We ran DFT-PBEsol on Na2HgSiSe4 (#121) and found that its unit cell volume is 374.6 Å³ and its number of atoms in the cell is 16.

We ran PET-OMat-S (machine-learned potential) on ZnS (zinc monosulfide) (#156) and found that its unit cell volume is 404.1 Å³, its number of atoms in the cell is 20 and its volume per atom is 20.21 Å³.

When KCr3F9 (Amm2) is calculated with r2SCAN+U, the unit cell volume is 374.1 Å³ and the number of formula units Z is 2.

We ran r2SCAN+rVV10 on Zn2PdRe2TeO14 (#163) and found that its unit cell volume is 523.2 Å³ and its number of atoms in the cell is 40.

When Ga4O5F2 (C2/m) is calculated with rev-vdW-DF2, the unit cell volume (44 atoms) is 497.2 Å³.

When Sc6ZrTa (#25) is calculated with MACE-MPA-0 (machine-learned potential), the unit cell volume is 179.7 Å³ and the number of formula units Z is 1.

When Hg5S3Te2 (#119) is calculated with PET-MAD-S 1.6 (machine-learned potential), the unit cell volume is 592.3 Å³, the number of formula units Z is 2 and the volume per atom is 29.62 Å³.

When MgScInS4 (Imma) is calculated with mBEEF, the unit cell volume (28 atoms) is 614.6 Å³.

We ran DFT-r2SCAN on CSi5 (#21) and found that its unit cell volume (24 atoms) is 392.2 Å³ and its volume per atom is 16.34 Å³.

We ran DFT-PBEsol on GdYO3 (P3m1) and found that its unit cell volume is 67.81 Å³ and its number of atoms in the cell is 5.

We ran DFT-HSE06 on SrAuZn2Ga (#107) and found that its unit cell volume is 213.2 Å³ and its number of atoms in the cell is 10.

We ran SevenNet-l3i5 (machine-learned potential) on GaAl2As3 (#156) and found that its unit cell volume (Z = 1) is 142.2 Å³.